{"formula": "Rb2ScRuO6", "sg": "Fm-3m", "xc": "PBEsol+DMFT", "electronic heat capacity coefficient γ [mJ/(mol K²)]": 15.55}